Mg3PN (No. 62); r²SCAN; mean Bader basin volume (Mg): 5.5 Å³; mean Bader basin volume (P): 35.9 Å³; mean Bader basin volume (N): 19.7 Å³
Ba2Zn3Al4Sn (P-4m2); r²SCAN; mean Bader basin volume (Ba): 26.6 Å³; mean Bader basin volume (Zn): 24.0 Å³; mean Bader basin volume (Al): 18.7 Å³; mean Bader basin volume (Sn): 33.0 Å³
Zr4TiN5 (I4/m); r²SCAN; mean Bader basin volume (Zr): 11.2 Å³; mean Bader basin volume (Ti): 8.9 Å³; mean Bader basin volume (N): 12.5 Å³
C15H11BrF3NO2S (P21); r2SCAN+rVV10; mean Bader basin volume (C): 9.3 Å³; mean Bader basin volume (H): 6.5 Å³; mean Bader basin volume (O): 13.3 Å³; mean Bader basin volume (N): 10.4 Å³; mean Bader basin volume (S): 23.9 Å³; mean Bader basin volume (Br): 37.8 Å³
C12H12CdCl2N2 (No. 15); r2SCAN+rVV10; mean Bader basin volume (N): 13.9 Å³; mean Bader basin volume (H): 6.6 Å³; mean Bader basin volume (Cd): 16.0 Å³; mean Bader basin volume (C): 9.7 Å³; mean Bader basin volume (Cl): 32.8 Å³
Ti2O3F (No. 31); r2SCAN+U; mean Bader basin volume (Ti): 7.4 Å³; mean Bader basin volume (O): 13.0 Å³; mean Bader basin volume (F): 12.1 Å³
Hf3Ni2Au3 (No. 189); r²SCAN; mean Bader basin volume (Hf): 13.2 Å³; mean Bader basin volume (Ni): 15.0 Å³; mean Bader basin volume (Au): 22.2 Å³
Ca2PtAu3Al4 (No. 115); r²SCAN; mean Bader basin volume (Ca): 14.1 Å³; mean Bader basin volume (Pt): 29.9 Å³; mean Bader basin volume (Au): 34.7 Å³; mean Bader basin volume (Al): 8.8 Å³
C26H32B2N2P2 (No. 2); r2SCAN+rVV10; mean Bader basin volume (C): 11.3 Å³; mean Bader basin volume (H): 7.6 Å³; mean Bader basin volume (B): 4.0 Å³; mean Bader basin volume (P): 10.5 Å³; mean Bader basin volume (N): 15.5 Å³
niobium(II) sulfide (NbS) (No. 187); r²SCAN; mean Bader basin volume (Nb): 13.9 Å³; mean Bader basin volume (S): 17.3 Å³
SrRuAl11 (No. 12); r²SCAN; mean Bader basin volume (Sr): 17.8 Å³; mean Bader basin volume (Ru): 34.3 Å³; mean Bader basin volume (Al): 15.6 Å³
CuPO4 (No. 9); r2SCAN+rVV10; mean Bader basin volume (Cu): 8.9 Å³; mean Bader basin volume (P): 2.8 Å³; mean Bader basin volume (O): 14.2 Å³
PbP7 (P21/c); r²SCAN; mean Bader basin volume (Pb): 29.7 Å³; mean Bader basin volume (P): 21.5 Å³
ThP2S6 (No. 84); r2SCAN+rVV10; mean Bader basin volume (Th): 20.2 Å³; mean Bader basin volume (P): 10.6 Å³; mean Bader basin volume (S): 31.0 Å³
Sr4SbAsO (No. 107); r2SCAN+rVV10; mean Bader basin volume (Sr): 20.3 Å³; mean Bader basin volume (Sb): 56.6 Å³; mean Bader basin volume (As): 47.9 Å³; mean Bader basin volume (O): 16.7 Å³
SrY4Al5 (No. 123); r²SCAN; mean Bader basin volume (Sr): 20.7 Å³; mean Bader basin volume (Y): 17.8 Å³; mean Bader basin volume (Al): 30.9 Å³
CuAl2CrTi2S8 (No. 8); r²SCAN; mean Bader basin volume (Cu): 13.5 Å³; mean Bader basin volume (Al): 5.2 Å³; mean Bader basin volume (Cr): 9.8 Å³; mean Bader basin volume (Ti): 9.6 Å³; mean Bader basin volume (S): 24.8 Å³
TaNbRh2Sn2 (No. 6); r²SCAN; mean Bader basin volume (Ta): 16.1 Å³; mean Bader basin volume (Nb): 15.7 Å³; mean Bader basin volume (Rh): 21.4 Å³; mean Bader basin volume (Sn): 21.1 Å³
Sc5ZrPt6 (No. 71); r²SCAN; mean Bader basin volume (Sc): 10.2 Å³; mean Bader basin volume (Zr): 12.6 Å³; mean Bader basin volume (Pt): 25.3 Å³
Ba2AuGa7 (No. 99); r²SCAN; mean Bader basin volume (Ba): 25.9 Å³; mean Bader basin volume (Au): 27.3 Å³; mean Bader basin volume (Ga): 20.8 Å³
InGa2Te4 (No. 111); r2SCAN+rVV10; mean Bader basin volume (In): 24.7 Å³; mean Bader basin volume (Ga): 20.0 Å³; mean Bader basin volume (Te): 41.3 Å³
Rb3La3ZrTe8 (No. 166); r2SCAN+rVV10; mean Bader basin volume (Rb): 30.2 Å³; mean Bader basin volume (La): 23.8 Å³; mean Bader basin volume (Zr): 15.7 Å³; mean Bader basin volume (Te): 51.5 Å³
CsAgGa2Br8 (P-3); r2SCAN+rVV10; mean Bader basin volume (Cs): 38.9 Å³; mean Bader basin volume (Ag): 20.0 Å³; mean Bader basin volume (Ga): 12.8 Å³; mean Bader basin volume (Br): 36.6 Å³
Tb4Mg3Co2 (P2/m); r²SCAN; mean Bader basin volume (Tb): 23.3 Å³; mean Bader basin volume (Mg): 23.4 Å³; mean Bader basin volume (Co): 26.9 Å³